C4H6Ag2F6O7S2 (P-1) by r²SCAN+rVV10 → ⟨q_Bader⟩(Ag) 0.76 e, ⟨q_Bader⟩(H) 0.14 e, ⟨q_Bader⟩(C) 1.04 e, ⟨q_Bader⟩(O) -1.34 e, ⟨q_Bader⟩(S) 3.44 e, ⟨q_Bader⟩(F) -0.67 e
hexagonal YCuGa (P-6m2, #187) by r2SCAN → product of resistivity and electron mean free path along the least favourable axis 22.0 ×10⁻¹⁶ Ω m²
GaAsSb (68.75% Sb)/InP heterostructure, (001) orientation, at the in-plane lattice constant of InP by HSE06 with spin–orbit coupling → CBO (second layer relative to the first layer) -0.264 eV, VBO (first layer relative to the second layer) 0.997 eV, computed band gap E_g of the first layer 0.652 eV, computed band gap E_g of the second layer 1.384 eV
orthorhombic HfTiAu8Zn6 (Cmmm, #65) by r2SCAN → computed E_gap 0.00 eV